With r²SCAN, we obtain for H2 Ni1 Pd1 (space group P4/mmm) a total spin moment of 0.00 μB/formula unit.